DFT results

* Y2CoIr3Si4 in P-4m2: r2SCAN unit cell volume (Z = 1) 161.7 Å³, volume per atom 16.17 Å³